Calculated properties

Task: estimate the r2SCAN+rVV10 with HSE06 band edges result for hexagonal Ti₂AlC(0001) on top of tetragonal AgLaOS(001) (remark: this method failed a lab check: a barrier's change between two metals on one substrate).
Answer: electron barrier 0.02 eV and hole barrier 2.38 eV

Task: estimate the r2SCAN+rVV10 with HSE06 band edges result for Fm-3m Au(110) on F-43m InP(110) (remark: this method failed a lab check: a barrier's change between two metals on one substrate).
Answer: electron barrier 0.39 eV and hole barrier 0.99 eV
Experimentally, Au on InP has a Schottky barrier for electrons of 0.49 eV ((110) face, 300 K, n-type, chemically etched surface, I-V) and a Schottky barrier for holes of 0.77 eV ((-1-1-1) face, 300 K, p-type, chemically etched surface, photoresponse).

Q: What does DFT-HSE06 give for Si→N substitution at the CoSi₂/Si(111) interface (type A) (areal density 1.95 × 10¹⁴ cm⁻²) (remark: another sort of site lies lower; an idealized interface; the same calculation in r2SCAN failed its lab check)?
A: The electron barrier is 0.53 eV and the hole barrier is 0.63 eV.

Task: estimate the r2SCAN with HSE06 band edges result for Bi on top of BAs(110) (remark: this method failed a lab check: a barrier's change between two contacts on one III–V crystal; this method failed a lab check: a barrier's change between two nitrides or other such compounds on Si or Ge).
Answer: electron barrier 1.43 eV and hole barrier 0.34 eV

Task: estimate the r2SCAN+rVV10 with HSE06 band edges result for Fm-3m Co2MnSi(111) on P63/mmc MoTe2(0001) (remark: this method failed a lab check: a barrier's change between two metals on one substrate).
Answer: electron barrier 0.37 eV and hole barrier 0.83 eV

Q: What does r2SCAN with HSE06 band edges give for Mg on top of CdS(000-1) (remark: this method failed a lab check: a barrier's change between two contacts on one III–V crystal; this method failed a lab check: a barrier's change between two nitrides or other such compounds on Si or Ge)?
A: The electron barrier is 0.01 eV and the hole barrier is 2.15 eV.

Task: estimate the r2SCAN+rVV10 with HSE06 band edges result for P-6m2 WC(10-10) on Pbam Ca2SnO4(111) (remark: this method failed a lab check: a barrier's change between two metals on one substrate).
Answer: electron barrier 1.30 eV and hole barrier 3.17 eV

Q: What does r2SCAN+rVV10 with HSE06 band edges give for LiNbO₃(11−20) with a Pb(111) overlayer?
A: The electron barrier is 0.75 eV.

Q: What does r2SCAN+rVV10 with HSE06 band edges give for orthorhombic Co₂Si(001) on top of cubic antiperovskite Ca₃PN(100), lattice match 3 (remark: this method failed a lab check: a barrier's change between two metals on one substrate)?
A: The electron barrier is 1.36 eV and the hole barrier is 0.256 eV.

Q: What does r2SCAN+rVV10 with HSE06 band edges give for orthorhombic HfSi(110) on top of hexagonal MoTe₂(0001) (remark: this method failed a lab check: a barrier's change between two metals on one substrate)?
A: The electron barrier is 0.25 eV and the hole barrier is 0.96 eV.

Task: estimate the r2SCAN+rVV10 with HSE06 band edges result for cubic CoAl(110) on top of cubic Lu₂O₃(110) (remark: this method failed a lab check: a barrier's change between two metals on one substrate).
Answer: electron barrier 2.02 eV and hole barrier 3.70 eV

Q: What does r2SCAN+rVV10 with HSE06 band edges give for cubic RuAl(100) on top of cubic CrN(100) (remark: this method failed a lab check: a barrier's change between two metals on one substrate)?
A: The electron barrier is 0.32 eV and the hole barrier is 1.30 eV.

Q: What does r2SCAN+rVV10 with HSE06 band edges give for orthorhombic PtGe₂(110) on top of tetragonal LaCuOS(001) (remark: this method failed a lab check: a barrier's change between two metals on one substrate)?
A: The electron barrier is 2.21 eV and the hole barrier is 0.642 eV.

Task: estimate the r2SCAN with HSE06 band edges result for CrP₂ on top of α-Ga₂O₃(0001) (remark: this method failed its lab check).
Answer: electron barrier 1.11 eV and hole barrier 3.51 eV

Task: estimate the r2SCAN with HSE06 band edges result for VP4 on F-terminated diamond(001) (remark: this method failed its lab check).
Answer: electron barrier 2.03 eV and hole barrier 3.27 eV

Q: What does r2SCAN+rVV10 with HSE06 band edges give for fcc Pt(111) on top of zinc-blende AlSb(111)A, lattice match 4 (remark: this method failed a lab check: a barrier's change between two metals on one substrate)?
A: The electron barrier is 1.07 eV and the hole barrier is 0.483 eV.
In experiments on Pt on AlSb, the Schottky barrier for holes is 0.58 eV (p-type).